| Formula | Space group | Theory | Remark | Result |
|---|---|---|---|---|
| double perovskite LiO6Pr2Ru | - | DFT (r2SCAN) | - | net moment of the non-4f electrons 0.00 μB per formula unit |
| B3Co7Nd2 | P6/mmm, #191 | DFT (r2SCAN) | - | net moment of the non-4f electrons 5.43 μB per formula unit; magnetization excluding 4f moments 0.44 T |
| K3NpS8Tm3 | R-3m, #166 | r2SCAN+rVV10 | - | net moment of the non-4f electrons 0.00 μB per formula unit |
| Cr2NdSi2 | I4/mmm, #139 | DFT (r2SCAN) | - | net moment of the non-4f electrons 0.00 μB per formula unit |
| Ho5PdBi2 | Pnma | r2SCAN+rVV10 | - | net moment of the non-4f electrons 1.01 μB per formula unit; magnetization excluding 4f moments 0.054 T; spin polarization P at EF (%, excl. 4f moments) 6 |
| Sr2Pb2SmCu3O8 | P4/mmm | DFT (r2SCAN) | - | net moment of the non-4f electrons 0.00 μB per formula unit |
| Pm6IrO12 | R-3 | DFT (r2SCAN) | - | net moment of the non-4f electrons 0.00 μB per formula unit |
| SmNi9In2 | P4/mbm | DFT (r2SCAN) | - | net moment of the non-4f electrons 0.00 μB per formula unit |
| O6Pu2Sm | P-3m1, #164 | DFT (r2SCAN) | 4f levels left out | net moment of the non-4f electrons 7 μB per formula unit; magnetization excluding 4f moments 0.69 T; spin polarization P at EF (%, excl. 4f moments) 100 |
| double perovskite CoMnNd2O6 | - | r2SCAN+U | - | net moment of the non-4f electrons 6 μB per formula unit; magnetization excluding 4f moments 0.60 T |